DFT results

- CeAg2Ge2 [I4/mmm]: PBEsol unit cell volume (10 atoms) 195.9 Å³, volume per atom 19.59 Å³